Calculated properties

Ni<sub>7</sub>Zn [Fm-3m, cubic] was studied in DFT-r2SCAN, where its net spin moment equals 0.54 μB per atom.
CoO(OH) [P2<sub>1</sub>/c, monoclinic] was studied in r²SCAN+rVV10, where its net spin moment equals 0.00 μB per atom.
Within r²SCAN+rVV10, Cs<sub>2</sub>K<sub>2</sub>ZnSb<sub>2</sub> [R-3m, rhombohedral] is found to have a net spin moment of 0.00 μB per atom.
Hf<sub>3</sub>Ni<sub>2</sub>PtAl<sub>3</sub> [P-62m, hexagonal] was studied in DFT-r2SCAN, where its net spin moment equals 0.00 μB per atom.
Within r²SCAN+D4, TaOI<sub>2</sub> [C2/m, monoclinic] is found to have a net spin moment of 0.00 μB per atom.
PbMgF<sub>6</sub> [R-3, rhombohedral] was studied in DFT-PBE, where its net spin moment equals 0.00 μB per atom.
HoBi [Fm-3m] was studied in DFT-r2SCAN (remark: 4f moments left out), where its net spin moment equals 0.00 μB per atom.
Ta<sub>3</sub>Os [Pm-3n, cubic] was studied in DFT-PBE, where its net spin moment equals 0.00 μB per atom.
Within DFT-HSE06, Rb<sub>2</sub>ThO<sub>3</sub> [C2/m, monoclinic] is found to have a net spin moment of 0.00 μB per atom.
Within HSEsol, Cs2As3 [Fmmm] is found to have a net spin moment of 0.00 μB per atom.
W<sub>2</sub>NiB<sub>2</sub> [P4/mbm, tetragonal] was studied in DFT-r2SCAN, where its net spin moment equals 0.00 μB per atom.
Within DFT-r2SCAN, Mg<sub>2</sub>SiS<sub>4</sub> [I-4, tetragonal] is found to have a net spin moment of 0.00 μB per atom.
Tb<sub>5</sub>Ga<sub>3</sub> [I4/mcm, tetragonal] was studied in DFT-r2SCAN (remark: 4f moments left out), where its net spin moment equals 0.00 μB per atom.
Within rev-vdW-DF2, Sr2IrI2 [P-3m1] (remark: the magnetic order is undecided) is found to have a net spin moment of 0.20 μB per atom.
Ga(BH<sub>4</sub>)Cl<sub>2</sub> [P2<sub>1</sub>/m, monoclinic] was studied in r²SCAN+D4, where its net spin moment equals 0.00 μB per atom.
Y<sub>3</sub>Co<sub>2</sub>B<sub>2</sub>N<sub>3</sub> [I4/mmm, tetragonal] was studied in DFT-r2SCAN, where its net spin moment equals 0.02 μB per atom.
Within r²SCAN+U+rVV10, Ruddlesden–Popper Sr<sub>3</sub>V<sub>2</sub>O<sub>7</sub> [I4/mmm, tetragonal] is found to have a net spin moment of 0.00 μB per atom.
Within DFT-r2SCAN, KLiO [P4/nmm] is found to have a net spin moment of 0.00 μB per atom.
BiMnSe<sub>2</sub>I [C2/m, monoclinic] was studied in r²SCAN+rVV10, where its net spin moment equals 0.00 μB per atom.
Within HSEsol, NaAlTe<sub>2</sub> [I4/mcm, tetragonal] is found to have a net spin moment of 0.00 μB per atom.
LaZn5 [P6/mmm] was studied in DFT-r2SCAN, where its net spin moment equals 0.00 μB per atom.
Within DFT-r2SCAN, KSrTiNbO<sub>6</sub> [R3m, rhombohedral] is found to have a net spin moment of 0.00 μB per atom.
Within DFT-r2SCAN, YAcSe<sub>3</sub> [Pnma, orthorhombic] is found to have a net spin moment of 0.00 μB per atom.
Within r²SCAN+rVV10, CdCl2-type NiI<sub>2</sub> is found to have a net spin moment of 0.00 μB per atom.